First-principles data

With r²SCAN, we obtain for RbY(SeO3)2 [Pnma] (at 300 K) a lattice thermal conductivity of 1.1 W/(m K), an isotopically pure lattice thermal conductivity of 1.2 W/(m K), a lattice thermal conductivity in 100 nm grains of 1.0 W/(m K), a lattice thermal diffusivity of 0.62 mm²/s, an isochoric heat capacity of 1.85 MJ/(m³ K) and a heat capacity weighted anharmonic linewidth percent of frequency of 4.6.

With r²SCAN, we obtain for Ba2 P1 Pt8 [Amm2, #38] an absorption of a small sphere in water (400 to 700 nm) of 15 μm²/μm³ and an absorption of a small sphere in water (700 to 1350 nm) of 4.8 μm²/μm³.

With r²SCAN, we obtain for Mn4GeC2As [P-6m2] an elastic constant (C11) of 236 GPa, an elastic constant (C12) of 98.7 GPa, an elastic constant (C13) of 114 GPa, an elastic constant (C33) of 262 GPa and an elastic constant (C44) of 89.7 GPa.

Calculations on interstitial H at the type-B NiSi2(111)/Si(111) interface (impurity sheet density 1.95×10¹⁴ cm⁻²) with HSE (remark: another sort of site lies lower; an idealized interface; the same calculation in r2SCAN failed its lab check) yield an energy relative to the main interface site (as an interstitial, in the interior of Si) of 1.38 eV, an energy relative to the main interface site (as an interstitial, in the interface) of 0.00 eV and an energy relative to the main interface site (as an interstitial, in the interior of NiSi2) of 1.44 eV.

With r²SCAN+rVV10, we obtain for amorphous Si36Zn34B30 oxide (remark: a learned potential made the glass) a density of 3.063 g/cm³, a Young's modulus of 59.414 GPa, a mean coordination of the cations of 3.795, a mean bond length of 1.699 Å and a formation energy of -2.438 eV/atom.

Calculations on C2 Hf3 Te2 Zr1 [P3m1, #156] with HSE yield a computed band gap of 0.00 eV.

With r²SCAN, we obtain for Gd3 N1 O1 Te2 [Pnma, #62] a mean electron effective mass of 0.81 electron masses.

With r²SCAN, we obtain for Sr2CaTaO6 [P21/c] a bulk over shear modulus of 2.08, a longitudinal sound speed of 5.79 km/s, a transverse sound speed of 3.13 km/s, a mean sound speed of 3.50 km/s, a Debye temperature of 429 K and a minimum lattice thermal conductivity of 1.1 W/(m K).

With DFT-LDA, we obtain for Ge7Si [P-4m2] (remark: doubtful: the gap is so narrow that the bands may be crossed or inverted) a computed smallest direct gap of 0.203 eV.

Calculations on Cl3 Li7 O2 [I4/mmm, #139] with GGA-PBEsol yield a shear modulus (Hill average) of 32.18 GPa, a Young's modulus (Hill average) of 78.94 GPa, an elastic constant C11 of 90.50 GPa, an elastic constant C12 of 25.12 GPa and an elastic constant C13 of 29.59 GPa.

With r²SCAN, we obtain for the (001) surface plane of Co4 Ga5 Mn1 [P4/mmm, #123] a work function of 3.98 eV.

With r²SCAN, we obtain for In2 Li3 O12 P3 [R-3, #148] a mean Bader charge (Li) of 0.91 e, a mean Bader charge (In) of 2.12 e, a mean Bader charge (P) of 3.88 e and a mean Bader charge (O) of -1.55 e.